DFT results

monoclinic Ag2ZnSnTe3S (Cm), electron carriers | r2SCAN + SOC (remark: The undoped crystal's own electrons and holes change the coefficient by 10 μV/K or more up to 10¹⁸ per cm³ at 300 K, up to 10¹⁹ at 600 K and up to 10²⁰ at 900 K, and the second set's often at heavier doping and lower temperature too. Those values hang on the gap, and on giving electrons and holes the same relaxation time. r2SCAN usually makes a gap too narrow. HSE06 gives these bands a gap of 0.39 eV) | Seebeck coefficient (1e+18 cm⁻³ doping, 300 K): -83 μV/K | Seebeck coefficient (1e+19 cm⁻³ doping, 300 K): -120 μV/K | Seebeck coefficient (1e+20 cm⁻³ doping, 300 K): -63 μV/K